Simulation summary

[r2SCAN+rVV10] lead bromochloride (PbBrCl) [#129]: unit cell volume = 182.1 Å³, number of atoms in the cell = 6
[PET-OMAD-S (machine-learned potential)] Ti4HgPbC2 [#187]: volume of the unit cell = 118.2 Å³, number of formula units Z = 1
[PET-MAD-S 1.6 (machine-learned potential)] In3BiTe4 [#139]: unit cell volume = 506.6 Å³, number of atoms in the cell = 16
[PBEsol+D3] CsZnInCl6 [#149]: conventional cell volume = 273.5 Å³, number of formula units Z = 1, volume per atom = 30.39 Å³